{"formula": "AgCuInGaTe4", "sg": "No. 82", "xc": "r2SCAN+rVV10", "formation enthalpy [eV per atom]": -0.32}
{"formula": "In2HfBr6", "sg": "R-3", "xc": "HSE06", "calculated energy gap [eV]": 3.37}